Calculated properties

r2SCAN with spin–orbit coupling run on BaSrAuSb [F-43m, No. 216], conduction-band electrons (remark: The undoped crystal's own electrons and holes change the coefficient by 10 μV/K or more up to 10¹⁹ per cm³ at 900 K, and the second set's often at heavier doping and lower temperature too. Those values hang on the gap, and on giving electrons and holes the same relaxation time. r2SCAN usually makes a gap too narrow. HSE06 gives these bands a gap of 0.85 eV) finished: peak τ-scaled power factor σS²/τ at room temperature under the constraint abs(S) ≥ 100 μV K⁻¹ = 25 ×10¹⁰ W/(m K² s)
r2SCAN run on Ti7TcO16 [C2/c, No. 15] finished: ρ = 4.14 g/cm3, ΔE vs. competing phases = 23 meV per atom, cohesive energy E_c = 6.62 eV per atom
r2SCAN run on ScPdSi [Pnma, No. 62] finished: formation energy = -1.01 eV per atom
r2SCAN run on Ca2YAg9 [R-3m, No. 166] finished: CIELAB lightness L* = 90, a* = -2, b* coordinate in CIELAB colour space = 14, C*_ab = 14
r2SCAN run on Mo2GeB2 [P4/mbm] finished: formation energy = -0.08 eV per atom
HSE06 with spin–orbit coupling run on LaCuSi [P63/mmc, No. 194] finished: intrinsic electrical conductivity divided by the relaxation time at room temperature = 140 ×10¹⁸ per Ω m s, intrinsic electrical conductivity divided by the relaxation time at 600 K = 140 ×10¹⁸ per Ω m s, intrinsic electrical conductivity divided by the relaxation time at 900 K = 140 ×10¹⁸ per Ω m s
r2SCAN+U run on ZnMnGe2O6 [C2/c, No. 15] finished: Pugh's ratio B/G = 2.09, v_l = 5.27 km/s, transverse sound velocity = 2.84 km/s, average elastic wave velocity v_m = 3.17 km/s, characteristic Debye temperature Θ = 409 K, minimum lattice thermal conductivity = 1.1 W/m·K
r2SCAN+rVV10 with HSE06 band edges run on Fm-3m Al(111) on Fm-3m CaO(100) (remark: this method failed a lab check: a barrier's change between two metals on one substrate) finished: Schottky barrier height for electrons = 1.07 eV, Schottky barrier height for holes = 4.24 eV
r2SCAN+rVV10 run on C6H12N2S2 [P21/c, No. 14] finished: vibrational Helmholtz free energy at 50 K = 231 meV per atom, vibrational Helmholtz free energy at 100 K = 230 meV per atom, vibrational Helmholtz free energy at 200 K = 225 meV per atom, vibrational Helmholtz free energy at 298 K = 217 meV per atom, vibrational Helmholtz free energy at 600 K = 177 meV per atom, vibrational Helmholtz free energy at 1000 K = 89 meV per atom
r2SCAN+U run on Fe2Al9Si4O24 [C2/m, No. 12] finished: electron density-of-states effective mass = 20 m0, effective density of states in the conduction band at room temperature = 2.3e+21 cm⁻³, ΔE to next CB (same spin) = 1.60 eV, hole density-of-states effective mass = 20 m0, effective density of states in the valence band at room temperature = 2.2e+21 cm⁻³, ΔE to next VB (same spin) = 2.03 eV
r2SCAN shifted to the HSE06 gap run on Ca6AlN5 [P63/mcm, No. 193] finished: calculated absorption onset energy minus bandgap = 0.62 eV, direct-transition absorption onset at α = 10 × 10⁴ cm⁻¹ = 2.97 eV, optical absorption coefficient for vertical transitions at a wavelength of 589 nm = 0.90 per μm, photovoltaic efficiency limit of a 0.5 μm film from direct optical transitions = 13.2 %
r2SCAN+rVV10 run on Rb2Na2ZrTe4 [C222, No. 21] finished: magnitude of e²qQ/h at the Zr site = 9.34 MHz, highest ν_NQR(Zr) = 2.79 MHz, zz component of the Te electric-field-gradient tensor in its principal axis system = -3.48 ×10²¹ V/m², asymmetry parameter of the electric field gradient at Te = 0.87